Simulation summary

Compound & Symmetry & System & Theory & Result \\
\hline
orthorhombic Sc$_2$IrCoGa$_4$ & Amm2, #38 & (010) face, 4.1 Å film & r²SCAN & WF 4.29 eV \\
Ba4Co2S4I5 & I4/m & - & r²SCAN & magnetic transition temperature (MFA) 629 K; Weiss temperature -237 K; energy span of the magnon dispersion 253 meV; D$_{sw}$ 101 meV Å²; exchange stiffness coefficient 0.08 pJ/m \\